optB86b-vdW gives IrPt₂ [Immm] a unit cell volume (Z = 2) of 90.31 Å³ and a volume per atom of 15.05 Å³.